r²SCAN+rVV10 predicts that the Mo(100)–single-layer MoSSe (Se side down) interface (remark: the sheet didn't stay whole) has a unrelaxed work of separation of 2.38 J/m², a spacing of 2.26 Å, a work function of the contact of 3.91 eV and a change of vacuum level on adding the sheet of 1.29 eV.

r²SCAN+rVV10 gives the Y(0001)–single-layer SnSe interface (remark: the sheet didn't stay whole) a unrelaxed work of separation of 3.70 J/m², a work function of the contact of 3.29 eV and a change of vacuum level on adding the sheet of 1.18 eV.

r²SCAN+rVV10 predicts that the Sb(0001)–single-layer ZrSe2 interface has a unrelaxed work of separation of 0.264 J/m², a spacing of 3.296 Å, a work function of the contact of 4.428 eV and a change of vacuum level on adding the sheet of 0.709 eV.

r²SCAN+rVV10 predicts that the VSe2–single-layer BiOI interface has a unrelaxed work of separation of 0.245 J/m², a spacing of 3.539 Å and a work function of the contact of 5.217 eV.